Computed values

formula	space group	functional	result
In2Ge2O7	Fd-3m	PBE	volume of the conventional unit cell (Z = 8) 962.6 Å³
SnPb5C4Ge2	P3m1	PBEsol	volume of the conventional unit cell 254.4 Å³; number of atoms in the cell 12